crystal; space group; functional; result
monoclinic RbOH·H2O; P21, #4; HSE06+D3; "volume of the conventional unit cell 134.3 Å³; number of formula units Z 2"
CdZnTe2; P3m1; DFT-PBEsol; "volume of the conventional unit cell 124.0 Å³; number of atoms in the cell 4"